{"compound": "V6SnAs", "space_group": "Pm-3", "method": "r²SCAN", "mean V Bader volume [Å3]": 12.0, "mean Sn Bader volume [Å3]": 21.1, "mean As Bader volume [Å3]": 19.1}
{"compound": "U2Co2Al", "space_group": "P4/mbm, No. 127", "method": "r²SCAN", "mean U Bader volume [Å3]": 20.2, "mean Co Bader volume [Å3]": 16.0, "mean Al Bader volume [Å3]": 13.6}
{"compound": "Sc3Zr3IrTe2", "space_group": "P-62m", "method": "r²SCAN", "mean Sc Bader volume [Å3]": 11.9, "mean Zr Bader volume [Å3]": 20.4, "mean Ir Bader volume [Å3]": 31.6, "mean Te Bader volume [Å3]": 32.5}
{"compound": "Hf3FeIr2", "space_group": "Cmmm, No. 65", "method": "r²SCAN", "mean Hf Bader volume [Å3]": 13.0, "mean Fe Bader volume [Å3]": 16.5, "mean Ir Bader volume [Å3]": 23.1}